First-principles data

With r²SCAN+rVV10, we obtain for MoAu$_{3}$P$_{2}$ (P2$_{1}$/m) an E$_{f}$ of -0.24 eV per atom.